Simulation summary

r2SCAN with HSE06 band edges predicts that N on S's site in NdSF (space group P4/nmm) (remark: further charges may be stable; 4f levels left out) has a (2+/0) defect level above the top of the valence band of 0.92 eV, a (2+/0) defect level below the bottom of the conduction band of 1.24 eV, a (0/-) defect level above the top of the valence band of 1.21 eV and a (0/-) defect level below the bottom of the conduction band of 0.95 eV.

r2SCAN with HSE06 band edges predicts that Sr substituting for Ag (Sr_Ag) in AgBiS2 (space group R-3m, #166) (remark: further charges may be stable) has a (+/0) defect level above the top of the valence band of 1.11 eV and a (+/0) defect level below the bottom of the conduction band of 0.00 eV.

r2SCAN+rVV10 with HSE06 band edges predicts that Fe substituting for Zn (Fe_Zn) in Cd3ZnTe4 (space group I-42m, #121) has a (+/0) defect level above the top of the valence band of 0.45 eV, a (+/0) defect level below the bottom of the conduction band of 1.26 eV, a (0/-) defect level above the top of the valence band of 1.64 eV and a (0/-) defect level below the bottom of the conduction band of 0.07 eV.

DD-RSH-CAM gives Zn on the Se site (Zn_Se) in MgZn7Se8 (space group F-43m, #216) (site 16e at 0.63 0.63 0.63) a (2+/+) defect level above the top of the valence band of 2.00 eV, a (2+/+) defect level below the bottom of the conduction band of 1.16 eV, a (+/0) defect level above the top of the valence band of 2.23 eV, a (+/0) defect level below the bottom of the conduction band of 0.94 eV, a (0/-) defect level above the top of the valence band of 2.88 eV and a (0/-) defect level below the bottom of the conduction band of 0.28 eV.

hybrid DFT (HSE06) gives interstitial Zn in ZnSb2O6 (space group P42/mnm) (remark: further charges may be stable) a (2+/+) defect level above the top of the valence band of 2.67 eV, a (2+/+) defect level below the bottom of the conduction band of 0.10 eV, a (+/0) defect level above the top of the valence band of 2.74 eV and a (+/0) defect level below the bottom of the conduction band of 0.03 eV.

DD-RSH-CAM gives Ca on the Ge site (Ca_Ge) in CaGe2O5 (space group P-1, #2) (site 1a at 0 0 0) a (+/-) defect level above the top of the valence band of 1.49 eV, a (+/-) defect level below the bottom of the conduction band of 4.86 eV, a (-/2-) defect level above the top of the valence band of 3.05 eV and a (-/2-) defect level below the bottom of the conduction band of 3.30 eV.

hybrid DFT (HSE06) predicts that Cr substituting for Cu (Cr_Cu) in CaYCuTeSe2 (space group Cmcm, #63) has a (+/0) defect level above the top of the valence band of 0.29 eV and a (+/0) defect level below the bottom of the conduction band of 1.17 eV.

r2SCAN+rVV10 with HSE06 band edges predicts that Al substituting for Ge (Al_Ge) in Cu2ZnGeTe3S (space group Cm, #8) has a (0/-) defect level above the top of the valence band of 0.05 eV and a (0/-) defect level below the bottom of the conduction band of 0.44 eV.